compound & space group & theory & result \\
\hline
ZrTa8Nb2 & C2/m & r²SCAN & Zr 4d partial density of states at the Fermi level per eV per Zr atom 1.35; Ta 5d partial density of states at the Fermi level per eV per Ta atom 1.17; Nb 4d partial density of states at the Fermi level per eV per Nb atom 1.16 \\
titanium tantalum sulfide (TiTa2S4) & #12 & r²SCAN & Ti 3d partial density of states at the Fermi level per eV per Ti atom 1.10; Ta 5d partial density of states at the Fermi level per eV per Ta atom 0.72; S 3p partial density of states at the Fermi level per eV per S atom 0.078 \\
Sc2HfNbO & P4/mmm & r²SCAN & Sc 3d partial density of states at the Fermi level per eV per Sc atom 0.37; Hf 5d partial density of states at the Fermi level per eV per Hf atom 0.45; Nb 4d partial density of states at the Fermi level per eV per Nb atom 1.23; O 2p partial density of states at the Fermi level per eV per O atom 0.009 \\
Ti2PdCuGa2 intermetallic & #187 & r²SCAN & Ti 3d partial density of states at the Fermi level per eV per Ti atom 0.77; Pd 4d partial density of states at the Fermi level per eV per Pd atom 0.16; Cu 3d partial density of states at the Fermi level per eV per Cu atom 0.13; Ga 4s partial density of states at the Fermi level per eV per Ga atom 0.011; Ga 4p partial density of states at the Fermi level per eV per Ga atom 0.24 \\
nickel scandium sulfide (NiSc6S4) & #63 & r²SCAN & Ni 3d partial density of states at the Fermi level per eV per Ni atom 0.37; Sc 3d partial density of states at the Fermi level per eV per Sc atom 0.62; S 3p partial density of states at the Fermi level per eV per S atom 0.056 \\
Mg8IrZn2 & Imm2 & r²SCAN & Ir 5d partial density of states at the Fermi level per eV per Ir atom 0.35; Zn 3d partial density of states at the Fermi level per eV per Zn atom 0.003 \\
SrPtAg intermetallic & #14 & r²SCAN & Sr 4d partial density of states at the Fermi level per eV per Sr atom 0.24; Pt 5d partial density of states at the Fermi level per eV per Pt atom 0.19; Ag 4d partial density of states at the Fermi level per eV per Ag atom 0.029 \\
cobalt tin sulfide (CoSnS) & #31 & r²SCAN & Co 3d partial density of states at the Fermi level per eV per Co atom 0.74; Sn 5s partial density of states at the Fermi level per eV per Sn atom 0.014; Sn 5p partial density of states at the Fermi level per eV per Sn atom 0.21; S 3p partial density of states at the Fermi level per eV per S atom 0.20 \\
PdCu5Si2 & Immm & r²SCAN & Pd 4d partial density of states at the Fermi level per eV per Pd atom 0.23; Cu 3d partial density of states at the Fermi level per eV per Cu atom 0.11; Si 3p partial density of states at the Fermi level per eV per Si atom 0.40 \\
Y3CoZn2 & Pnma & r²SCAN & Y 4d partial density of states at the Fermi level per eV per Y atom 0.77; Co 3d partial density of states at the Fermi level per eV per Co atom 0.27; Zn 3d partial density of states at the Fermi level per eV per Zn atom 0.015 \\
Sr4IrSn8 intermetallic & #25 & r²SCAN & Sr 4d partial density of states at the Fermi level per eV per Sr atom 0.38; Ir 5d partial density of states at the Fermi level per eV per Ir atom 0.43; Sn 5s partial density of states at the Fermi level per eV per Sn atom 0.048; Sn 5p partial density of states at the Fermi level per eV per Sn atom 0.40 \\
TaMnFeCo intermetallic & #216 & r²SCAN & Ta 5d partial density of states at the Fermi level per eV per Ta atom 0.45; Mn 3d partial density of states at the Fermi level per eV per Mn atom 0.26; Fe 3d partial density of states at the Fermi level per eV per Fe atom 0.36; Co 3d partial density of states at the Fermi level per eV per Co atom 0.20 \\